Computed values

When C14H10Cl3NO4 (C2) is calculated with r2SCAN with spin–orbit coupling, the valence-band spin splitting is 0.00 meV and the CB spin splitting is 0.00 meV.
We ran r2SCAN with spin–orbit coupling on Ca₂CdBr₆ (C2/m, #12) and found that its valence-band spin splitting is 0.00 meV, its valence-band spin-splitting strength αv is 0.00 eV Å, its CB spin splitting is 0.00 meV and its coefficient α of the linear-in-k spin splitting in the conduction band is 0.00 eV Å.
We ran r2SCAN with spin–orbit coupling on KGaF₄ (potassium tetrafluorogallate) (Cmcm, #63) and found that its valence-band spin splitting is 0.00 meV, its valence-band spin-splitting strength αv is 0.00 eV Å, its CB spin splitting is 0.00 meV and its coefficient α of the linear-in-k spin splitting in the conduction band is 0.00 eV Å.
We ran r2SCAN with spin–orbit coupling on Sr4PtTi3O12 (P4/m) and found that its valence-band spin splitting is 0.00 meV, its valence-band spin-splitting strength αv is 0.00 eV Å, its CB spin splitting is 0.00 meV and its coefficient α of the linear-in-k spin splitting in the conduction band is 0.00 eV Å.
When C8H6N2O4 (C2221) is calculated with r2SCAN with spin–orbit coupling, the valence-band spin splitting is 0.00 meV and the CB spin splitting is 0.00 meV.
We ran r2SCAN with spin–orbit coupling on Ba₃Al₂F₁₂ (Pnnm, #58) and found that its valence-band spin splitting is 0.00 meV, its valence-band spin-splitting strength αv is 0.00 eV Å, its CB spin splitting is 0.00 meV and its coefficient α of the linear-in-k spin splitting in the conduction band is 0.00 eV Å.
When LaIrH₆ (R-3m, #166) is calculated with r2SCAN with spin–orbit coupling, the valence-band spin splitting is 0.00 meV, the valence-band spin-splitting strength αv is 0.00 eV Å, the CB spin splitting is 0.00 meV and the coefficient α of the linear-in-k spin splitting in the conduction band is 0.00 eV Å.
We ran r2SCAN with spin–orbit coupling on BaAgP (P-6m2, #187) and found that its valence-band spin splitting is 0.00 meV and its CB spin splitting is 36 meV.
We ran r2SCAN with spin–orbit coupling on AgNO₃ (silver nitrate) (P2₁2₁2, #18) and found that its valence-band spin splitting is 6 meV, its valence-band spin-splitting strength αv is 0.08 eV Å and its CB spin splitting is 2 meV.
When Cs₂GeOSeS (C2/m, #12) is calculated with r2SCAN with spin–orbit coupling, the valence-band spin splitting is 0.00 meV, the valence-band spin-splitting strength αv is 0.00 eV Å, the CB spin splitting is 0.00 meV and the coefficient α of the linear-in-k spin splitting in the conduction band is 0.00 eV Å.
When NaIn(AsO₄)F (C2/c, #15) is calculated with r2SCAN with spin–orbit coupling, the valence-band spin splitting is 0.00 meV, the valence-band spin-splitting strength αv is 0.00 eV Å, the CB spin splitting is 0.00 meV and the coefficient α of the linear-in-k spin splitting in the conduction band is 0.00 eV Å.
We ran r2SCAN with spin–orbit coupling on Tl₃Pb₂TaS₆ (C2/m, #12) and found that its valence-band spin splitting is 0.00 meV, its valence-band spin-splitting strength αv is 0.00 eV Å, its CB spin splitting is 0.00 meV and its coefficient α of the linear-in-k spin splitting in the conduction band is 0.00 eV Å.
When BaPdO₃ (R-3m, #166) is calculated with r2SCAN with spin–orbit coupling, the valence-band spin splitting is 0.00 meV, the valence-band spin-splitting strength αv is 0.00 eV Å, the CB spin splitting is 0.00 meV and the coefficient α of the linear-in-k spin splitting in the conduction band is 0.00 eV Å.
When Rb₅AuPoO₂ (P4/mmm, #123) is calculated with r2SCAN with spin–orbit coupling, the valence-band spin splitting is 0.00 meV, the valence-band spin-splitting strength αv is 0.00 eV Å, the CB spin splitting is 0.00 meV and the coefficient α of the linear-in-k spin splitting in the conduction band is 0.00 eV Å.
When RbIBr (I4/mmm, #139) is calculated with r2SCAN with spin–orbit coupling, the valence-band spin splitting is 0.00 meV, the valence-band spin-splitting strength αv is 0.00 eV Å, the CB spin splitting is 0.00 meV and the coefficient α of the linear-in-k spin splitting in the conduction band is 0.00 eV Å.
We ran r2SCAN with spin–orbit coupling on SnP₃O₉ (P312, #149) and found that its valence-band spin splitting is 0.00 meV and its CB spin splitting is 0.00 meV.